Simulation summary

Crystal & Symmetry & Functional & Imaginary part of the interband dielectric function at 3 eV & Imaginary part of the interband dielectric function at 5 eV \\
\hline
Pt2RhZn & Cmmm & r²SCAN & 12 & 6.2 \\
La2SnY & P4/mmm & r²SCAN & 12 & 7.6 \\